X2 oxyorthosilicate-type Y2SiO5(001) covered by Rh(111)
functional: r2SCAN+rVV10
separation between the metal and substrate slabs: 2.16 Å

TiO2(100) (rutile type) covered by Cu(111)
functional: r2SCAN+rVV10
separation between the metal and substrate slabs: 1.90 Å

TaN(110) (rock salt type) covered by K(110)
functional: r2SCAN+rVV10
separation between the metal and substrate slabs: 2.11 Å

Re(0001) on CaF2(111) (fluorite structure)
functional: r2SCAN+rVV10
separation between the metal and substrate slabs: 2.46 Å

CuZn(110) on Al2O3(100) (β-gallia structure)
functional: r2SCAN+rVV10
separation between the metal and substrate slabs: 2.89 Å

monoclinic tungsten trioxide-type WO3(010) covered by Rh(111)
functional: r2SCAN+rVV10
separation between the metal and substrate slabs: 1.86 Å

1L-GeSe contacted by NbN(100)
functional: r2SCAN+rVV10
remark: the sheet didn't stay whole
sheet-to-surface distance: 2.84 Å
work function Φ of the contact: 3.18 eV

rock salt-type KCl(001) covered by Sc(0001)
functional: r2SCAN+rVV10
separation between the metal and substrate slabs: 2.35 Å

Al-ended γ-LiAlO2-type LiAlO2(101) covered by Pt(111)
functional: r2SCAN+rVV10
separation between the metal and substrate slabs: 1.90 Å

wolframite-type MgWO4(010) covered by Ir(111)
functional: r2SCAN+rVV10
separation between the metal and substrate slabs: 2.23 Å

Ta-ended TaN(0001) (tungsten carbide type) covered by Nb(110)
functional: r2SCAN+rVV10
separation between the metal and substrate slabs: 2.47 Å

orthorhombic perovskite-type CaTiO3(100) covered by Au(001)
functional: r2SCAN+rVV10
separation between the metal and substrate slabs: 2.11 Å

scheelite-type PbWO4(001) covered by Ni(111)
functional: r2SCAN+rVV10
separation between the metal and substrate slabs: 1.53 Å

wurtzite-type GaN(10−10) covered by Pt(111)
functional: r2SCAN+rVV10
separation between the metal and substrate slabs: 2.13 Å

B-type pentoxide-type Ta2O5(100) covered by Cu(001)
functional: r2SCAN+rVV10
separation between the metal and substrate slabs: 1.92 Å

andalusite-type Al2SiO5(101) covered by Pd(111)
functional: r2SCAN+rVV10
separation between the metal and substrate slabs: 1.81 Å